Computed values

When titanium substituting for silicon in Na22.22Si22.22O55.56 glass (at.%) (site-to-site average) is calculated with HSE06 (remark: this method failed its lab check; a learned potential made the glass; HSE06 spreads holes too much in silica), the effective correlation energy U_eff at q = -1 is 1.10 eV.